DFT results

According to MACE-MPA-0+D3(BJ) (machine-learned potential), SrBi2O6 in P-31m, trigonal (uniaxial [11-20] strain of +1%) has an E_strain of 0.546 meV atom⁻¹ and a uniaxial stress (tension positive) of 1.085 GPa.
At the SevenNet-l3i5 (machine-learned potential) level, UCu2Si2 in P4/nmm, tetragonal ((100) in-plane biaxial strain of +3%, no out-of-plane cell relaxation) shows an E_strain of 24.09 meV atom⁻¹ and a mean in-plane stress (negative in compression) of 7.604 GPa.